DFT results

Formula; Symmetry; Functional; Remark; Result
CsW2P2; I4/mmm; GGA-PBEsol; -; "unit-cell volume 222.8 Å³; number of atoms in the cell 10; volume per atom 22.28 Å³"
α-cristobalite germanium(IV) oxide; -; r²SCAN+rVV10; -; "unit-cell volume (Z = 4) 167.9 Å³; volume per atom 13.99 Å³"
orthorhombic germanium; Cmcm; GGA-PBE; -; "cell volume V 626.3 Å³; number of atoms in the cell 24"
B27-titanium monoboride; -; GGA-PBEsol; -; conventional cell volume (8 atoms) 83.27 Å³
rhombohedral ordered HgTe0.5S0.5; R-3m; GGA-PBEsol; -; "cell volume V (hexagonal axes) 285.0 Å³; number of atoms in the cell 12"
orthorhombic Th2MnAl4; Cmcm; r2SCAN meta-GGA; -; cell volume V (Z = 4) 623.3 Å³
orthorhombic Cd2I3Br; Pmm2; r²SCAN+rVV10; -; "conventional cell volume 230.9 Å³; number of formula units Z 1"
rhombohedral VSiC2; R3m; r2SCAN meta-GGA; -; cell volume (hexagonal axes, Z = 3) 131.1 Å³
Ga4Te3Se; P3m1; PET-OMAD-S+D3(BJ) (machine-learned potential); -; "unit-cell volume 213.3 Å³; number of formula units Z 1"
orthorhombic ordered PbSe0.75Te0.25; Imm2; MACE-MPA-0 (machine-learned potential); doubtful: it relaxed to a cell whose proportions differ from the given one's by over 8%; volume of the conventional unit cell (16 atoms) 612.4 Å³
monoclinic K2CAs2; C2/m; optB88-vdW; -; unit-cell volume (Z = 2) 306.1 Å³
monoclinic Na2In3Br2Cl3; Cm; r2SCAN meta-GGA; -; "cell volume 593.7 Å³; number of formula units Z 2; volume per atom 29.68 Å³"
orthorhombic Ca3Pd2Ag; Cmmm; r2SCAN meta-GGA; -; "volume of the conventional unit cell (12 atoms) 271.7 Å³; volume per atom 22.64 Å³"
BaCa3Pt; P-1; r²SCAN+rVV10; -; "cell volume V 402.6 Å³; number of atoms in the cell 10"
LaCoNi4; Cmmm; r2SCAN meta-GGA; -; "volume of the conventional unit cell (Z = 2) 170.6 Å³; volume per atom 14.22 Å³"
HgTlAsSe; R3m; DFT-LDA; -; unit cell volume (hexagonal axes, Z = 3) 350.2 Å³
trigonal W2HfS6; P3m1; PBE+D3(BJ); -; "conventional cell volume 165.6 Å³; number of atoms in the cell 9"
hexagonal diamond Si; P63/mmc; GGA-PBEsol; -; "volume of the unit cell (4 atoms) 80.21 Å³; volume per atom 20.05 Å³"
TiZr2N3; P-3m1; optB88-vdW; -; "conventional cell volume 68.34 Å³; number of atoms in the cell 6"
rhombohedral LiAg2IrF6; R-3; r2SCAN meta-GGA; -; unit cell volume (hexagonal axes, Z = 3) 364.8 Å³
orthorhombic sodium metaantimonate; Cmcm; r2SCAN meta-GGA; -; "volume of the conventional unit cell 235.6 Å³; number of formula units Z 4"
monoclinic Nb3VPt4Si4; Pm; r2SCAN meta-GGA; -; "unit-cell volume 180.0 Å³; number of atoms in the cell 12; volume per atom 15.00 Å³"
hexagonal NiMoP; P-62m; MACE-MPA-0 (machine-learned potential); -; "volume of the conventional unit cell 116.2 Å³; number of formula units Z 3"
tetragonal MgPd5Sn; P4/mmm; rVV10; -; "cell volume 124.2 Å³; number of atoms in the cell 7"
monoclinic SrNiAlO4; C2; PBE+U; -; "conventional cell volume 402.1 Å³; number of atoms in the cell 28; volume per atom 14.36 Å³"
orthorhombic CuSb4; Ccce; MACE-MPA-0 (machine-learned potential); -; volume of the unit cell (Z = 4) 510.6 Å³
alpha-InCl; P213; MS2; -; unit-cell volume (Z = 32) 1813 Å³
trigonal Ir4NiCu; P3m1; SCAN; -; conventional cell volume (6 atoms) 77.18 Å³
hexagonal ordered Si0.5Ge0.5O2; P6_3; GGA-PBEsol; -; "conventional cell volume 192.5 Å³; number of atoms in the cell 12"
trigonal PbZrSi2Se6; P312; r²SCAN+rVV10; -; "unit cell volume 269.0 Å³; number of formula units Z 1"
monoclinic ordered In0.75Ga0.25S; Pm; PBE+D3(BJ); -; unit-cell volume (8 atoms) 199.5 Å³
rhombohedral Ca2PbTeO6; R3; r2SCAN meta-GGA; -; "conventional cell volume (hexagonal axes) 445.5 Å³; number of formula units Z 3"